First-principles data

| formula | space group | case | method | calculated band gap Eg [eV] |
|---|---|---|---|---|
| IrRhGe2 | P21/c | SL with (m, n) = (2, 2) | HISS | 0.00 |
| LaMg3Pt | P21/m | - | r²SCAN | 0.00 |